DFT results

According to r²SCAN, intermetallic Y4Mg3Bi in R-3m, #166 has a unit cell volume (hexagonal axes) of 659.5 Å³ and a number of formula units Z of 3.
At the PBEsol level, intermetallic Sc2AlTl in Fm-3m, #225 shows a unit cell volume of 331.2 Å³, a number of formula units Z of 4 and a volume per atom of 20.70 Å³.
At the PBEsol level, intermetallic Sn3Ni2 in P-3m1, #164 shows a unit cell volume (5 atoms) of 92.59 Å³.
According to HSE06, Be8Si8Sb15N in C2, #5 has a unit cell volume (Z = 2) of 1468 Å³.
At the MACE-MPA-0 (machine-learned potential) level, intermetallic LaNiSn in P-62m, #189 shows a unit cell volume of 200.2 Å³ and a number of atoms in the cell of 9.
According to PBEsol, Sc2LuAlO6 (scandium lutetium aluminum oxide) in P-6m2, #187 has a unit cell volume of 119.0 Å³ and a number of formula units Z of 1.
At the PET-OMat-S+D3(BJ) (machine-learned potential) level, Ga4As3P in P-43m shows a unit cell volume of 177.8 Å³ and a number of formula units Z of 1.
At the r2SCAN+D3(BJ) level, C6H10O3 in P32 (remark: doubtful: two programs disagree under rVV10) shows a unit cell volume of 475.3 Å³ and a number of atoms in the cell of 57.
According to SevenNet-0+D3(BJ) (machine-learned potential), chalcopyrite CuBSe2 has a unit cell volume (16 atoms) of 266.0 Å³.
At the r2SCAN+D3(BJ) level, TiNb3SSe7 in P3m1, #156 shows a unit cell volume (Z = 1) of 258.4 Å³ and a volume per atom of 21.53 Å³.
According to MACE-MPA-0 (machine-learned potential), Ti5Si3 in P63/mcm has a unit cell volume of 247.9 Å³ and a number of formula units Z of 2.
According to r²SCAN, AcMg2Si2 in P4/mmm has a unit cell volume of 114.8 Å³ and a number of formula units Z of 1.
At the PBEsol level, ScIn2B2N5 in R3m, #160 shows a unit cell volume (hexagonal axes) of 338.1 Å³, a number of atoms in the cell of 30 and a volume per atom of 11.27 Å³.
According to r2SCAN+rVV10, cubic LaFeO3 has a unit cell volume of 58.21 Å³ and a number of formula units Z of 1.
According to PET-MAD-S 1.6+D3(BJ) (machine-learned potential), ordered W0.5Mo0.5SSe in P3m1, #156 has a unit cell volume of 115.2 Å³ and a number of atoms in the cell of 6.
At the OFR2 level, Ti2NbPt in Fm-3m shows a unit cell volume of 250.2 Å³ and a number of formula units Z of 4.